{"compound": "C₄H₆CdClN₃O₃S", "space_group": "P1̄", "system": "(101̄) slab, terminated by O (out of OH) over H (out of HS), S (out of HS), CO₂H, H (out of OH) and C", "method": "r²SCAN+rVV10", "γ_surf [J m⁻²]": 0.3}